Simulation summary

compound	symmetry	theory	result
NaRa4CuO4(CO3)2	I-42m	r²SCAN	energy above the convex hull 0.0 meV per atom; cohesive energy per atom 5.25 eV atom⁻¹; crystal density 6.99 g cm⁻³; ΔEf with SOC -2.218 eV atom⁻¹
rhombohedral AsK3O3S	#161	r²SCAN	energy above the convex hull 0.0 meV per atom; cohesive energy per atom 3.80 eV atom⁻¹; crystal density 2.63 g cm⁻³